First-principles data

Ba5As2O2 (Ima2)
functional: r2SCAN+rVV10
calculated smallest direct gap: 1.41 eV